Crystal & Space group & Functional & Result \\
\hline
Ba2Li & I4/mcm, tetragonal & r²SCAN & unit cell volume (12 atoms) 633.3 Å³; volume per atom 52.78 Å³ \\
ZnCdGe2P2As2 & C2, monoclinic & PET-OMAD-S (machine-learned potential) & unit cell volume 355.6 Å³; number of atoms in the cell 16 \\
Ag2CuSn & P3m1 & LDA & unit cell volume (12 atoms) 203.3 Å³ \\
Dy2NH2 & P-3m1 & r2SCAN+rVV10 & conventional cell volume 62.40 Å³; number of formula units Z 1 \\
Li2GaAlO4 & P2/m, monoclinic & HSE & cell volume 67.12 Å³; number of atoms in the cell 8 \\
KBiZr2O6 & P4/mmm, tetragonal & GGA-PBE & volume of the conventional unit cell 143.8 Å³; number of atoms in the cell 10 \\
Rb2AuI & R-3m, rhombohedral & GGA-PBEsol & conventional cell volume (hexagonal axes, 12 atoms) 536.0 Å³; volume per atom 44.67 Å³ \\
Na3As-type Na3Sb & - & LDA & unit cell volume (Z = 2) 218.0 Å³; volume per atom 27.25 Å³ \\
Fe2ReO6 & P4_2/mnm, tetragonal & PBE+U & unit-cell volume (Z = 2) 197.5 Å³ \\
Mn3OF5 & C2/m & r2SCAN+U & unit-cell volume 449.6 Å³; number of formula units Z 4; volume per atom 12.49 Å³ \\
KZnAlAs2 & P3m1, trigonal & r2SCAN+rVV10 & unit-cell volume 117.2 Å³; number of formula units Z 1 \\
rock-salt CaTe & - & PET-MAD-S 1.6+D3(BJ) (machine-learned potential) & cell volume (8 atoms) 254.9 Å³ \\